We ran r²SCAN on hexagonal Hf4InSiC2 [No. 187] and found that its unit cell volume (8 atoms) is 132.2 Å³.
We ran r²SCAN on monoclinic Li2SnSe3 [No. 9] and found that its conventional cell volume (Z = 4) is 618.2 Å³ and its volume per atom is 25.76 Å³.
We ran r²SCAN on D023 zirconium trialuminide and found that its unit cell volume (16 atoms) is 275.7 Å³ and its volume per atom is 17.23 Å³.
When orthorhombic tantalum oxide dichloride [No. 59] is calculated with r2SCAN+rVV10, the conventional cell volume is 318.4 Å³ and the number of formula units Z is 4.
When C15 Laves phase TaV2 is calculated with r²SCAN, the unit-cell volume (24 atoms) is 357.8 Å³ and the volume per atom is 14.91 Å³.
When SnWO5 [Pmn21] is calculated with PET-OMAD-S (machine-learned potential), the unit cell volume (14 atoms) is 196.7 Å³.
When tetragonal TiMnPt [No. 129] is calculated with r²SCAN, the unit cell volume is 91.98 Å³ and the number of atoms in the cell is 6.
When Zr2Ti2Al3 [Cmmm] is calculated with MACE-MPA-0 (machine-learned potential), the unit cell volume (14 atoms) is 255.7 Å³.